1. Sb2O5 in Cmmm, no. 65: r2SCAN cell volume (Z = 2) 189.7 Å³